DFT results

AcS2 (Pnma) / HSE06 / computed bandgap: 1.7 eV
SrAuSi (P-6m2) / HSE06 / computed bandgap: 0.0 eV
Cs2Y2S3Te (P3m1), under biaxial strain of -4.5% in the (0001) plane, other dimensions fixed / HSE06 / computed bandgap: 1.1 eV
Tl3Pb2TaS6 (C2/m) / r2SCAN+rVV10 / computed bandgap: 1.2 eV